Simulation summary

Compound; Symmetry; Case; Method; Remark; Result
monoclinic Cd2MgTe3; Cc; Va_{Cd}, under growth conditions most conducive to the defect, on the 4a site at (0.0, 0.25, 0.5); r²SCAN+rVV10 with HSE06 band edges; further charges may be stable; "formation energy with Fermi level at valence band top (charge +2) 1.69 eV; formation energy with Fermi level at valence band top (charge 0) 2.22 eV; formation energy with Fermi level at valence band top (charge -1) 2.50 eV; formation energy with Fermi level at valence band top (charge -2) 3.50 eV"
α-copper indium diselenide; -; In_{i}, at the defect's most favorable μ limit; r²SCAN with HSE06 band edges; further charges may be stable; "formation energy with Fermi level at valence band top (charge +2) 1.53 eV; formation energy with Fermi level at valence band top (charge +1) 1.84 eV; formation energy with Fermi level at valence band top (charge 0) 2.59 eV"
cristobalite-type BAsO4; I-4; interstitial As, in the growth that favours it most; r²SCAN with HSE06 band edges; -; "formation energy with Fermi level at valence band top (charge +5) -3.95 eV; formation energy with Fermi level at valence band top (charge +4) -3.00 eV; formation energy with Fermi level at valence band top (charge +3) -3.60 eV; formation energy with Fermi level at valence band top (charge +2) -1.01 eV; formation energy with Fermi level at valence band top (charge +1) 1.04 eV; formation energy with Fermi level at valence band top (charge 0) 4.45 eV"
rhombohedral sodium metathioborate; R-3c; B_{S}, Wyckoff site 18e at 0.88, 0, 0.25, growth conditions giving the lowest defect formation energy; r²SCAN with HSE06 band edges; -; "formation energy with Fermi level at valence band top (charge +2) 1.48 eV; formation energy with Fermi level at valence band top (charge +1) 2.05 eV; formation energy with Fermi level at valence band top (charge 0) 2.77 eV; formation energy with Fermi level at valence band top (charge -1) 4.67 eV; formation energy with Fermi level at valence band top (charge -2) 8.01 eV; formation energy with Fermi level at valence band top (charge -3) 12.03 eV"